Calculated properties

Task: estimate the r2SCAN meta-GGA result for orthorhombic Y₂Co₅Zn₅ (space group No. 47).
Answer: saturation magnetisation μ_0M_s 0.44 T and Fermi-level spin polarization -17 %

Q: What does r2SCAN meta-GGA give for monoclinic Ba₆Pd₂N (space group No. 14)?
A: The saturation magnetisation μ_0M_s is 0.011 T.

Q: What does r2SCAN meta-GGA give for tetragonal Y₅Ni₂Pt (space group No. 140)?
A: The saturation magnetisation μ_0M_s is 0.067 T and the Fermi-level spin polarization is 19 %.

Experiment gives La0.75Sr0.25MnO3 (alloy) a saturation moment per atom of 0.78 μB (single crystal, 4.2 K).
Task: estimate the r²SCAN+U result for cubic SrLa₃Mn₄O₁₂ (space group No. 229).
Answer: saturation magnetisation μ_0M_s 0.75 T and Fermi-level spin polarization 100 %

Q: What does r²SCAN+rVV10 give for monoclinic Rb₂LiPuBr₆ (space group No. 14)?
A: The saturation magnetisation μ_0M_s is 0.18 T.

Task: estimate the r2SCAN meta-GGA result for V3AlB4 (space group Pmmm).
Answer: saturation magnetisation μ_0M_s 0.18 T and Fermi-level spin polarization -40 %

Q: What does r2SCAN meta-GGA give for tetragonal Y₅CoRh₄ (space group No. 123)?
A: The saturation magnetisation μ_0M_s is 0.036 T and the Fermi-level spin polarization is 21 %.

Task: estimate the r2SCAN meta-GGA result for monoclinic Ba₂ScF₈ (space group No. 12).
Answer: saturation magnetisation μ_0M_s 0.070 T

Task: estimate the r²SCAN+rVV10 result for monoclinic NiTeSe₄ (space group No. 12).
Answer: saturation magnetisation μ_0M_s 0.023 T and Fermi-level spin polarization 46 %

Task: estimate the r²SCAN+U result for monoclinic Cu₂(HF)₂(HF₂)F₂ (space group No. 15).
Answer: saturation magnetisation μ_0M_s 0.092 T

Task: estimate the r²SCAN+U result for triclinic VW₃(PO₄)₆ (space group No. 1).
Answer: saturation magnetisation μ_0M_s 0.12 T

Task: estimate the r2SCAN meta-GGA result for tetragonal ordered Zr₂.₅Ti₀.₅Pd₂ (space group No. 123).
Answer: saturation magnetisation μ_0M_s 0.054 T and Fermi-level spin polarization -6 %

Q: What does r²SCAN+rVV10 give for RbPuGeTe3 (space group P21/m)?
A: The saturation magnetisation μ_0M_s is 0.26 T.

Q: What does r²SCAN+U give for cubic Sr₂NiRuO₆ (space group No. 225)?
A: The saturation magnetisation μ_0M_s is 0.39 T and the Fermi-level spin polarization is 100 %.

Q: What does r²SCAN+U give for orthorhombic YTiF₆ (space group No. 71)?
A: The saturation magnetisation μ_0M_s is 0.082 T.

Task: estimate the r2SCAN meta-GGA result for Co3PtAl4 (space group P4/mmm).
Answer: saturation magnetisation μ_0M_s 0.023 T and Fermi-level spin polarization 4 %

Task: estimate the r²SCAN+U result for monoclinic Mn₂Ti₂O₇ (space group No. 12).
Answer: saturation magnetisation μ_0M_s 0.68 T

Task: estimate the r²SCAN+U result for triclinic V₉O₁₇ (space group No. 1).
Answer: saturation magnetisation μ_0M_s 0.49 T

Task: estimate the r²SCAN+U result for monoclinic Rb₃PuBr₆ (space group No. 14).
Answer: saturation magnetisation μ_0M_s 0.14 T

Experiment gives Lu2Ni17 (P63/mmc) a saturation moment per atom of 0.263 μB (possible nickel contamination, not corrected).
Q: What does r2SCAN meta-GGA give for hexagonal Lu₂Ni₁₇ (space group No. 194)?
A: The saturation magnetisation μ_0M_s is 0.46 T and the Fermi-level spin polarization is -68 %.

Task: estimate the r²SCAN+U+rVV10 result for tetragonal Cs₂CuMnCl₆ (space group No. 129).
Answer: saturation magnetisation μ_0M_s 0.18 T

Task: estimate the r2SCAN meta-GGA result for monoclinic Zr₂V₄Co₃N₃ (space group No. 15).
Answer: saturation magnetisation μ_0M_s 0.17 T and Fermi-level spin polarization -2 %

Q: What does r²SCAN+U give for monoclinic V₃O₅F (space group No. 6)?
A: The saturation magnetisation μ_0M_s is 0.51 T.

Task: estimate the r²SCAN+rVV10 result for CsLiNpCl6 (space group P-31c).
Answer: saturation magnetisation μ_0M_s 0.12 T